Calculated properties

AgAuInGaTe4 (space group I-4, tetragonal)
functional: HSE06+D3
computed minimum direct energy gap: 0.82 eV
volumetric mass density: 6.82 g/cm^3
formation energy ΔEcp relative to the most competing phases: 18 meV per atom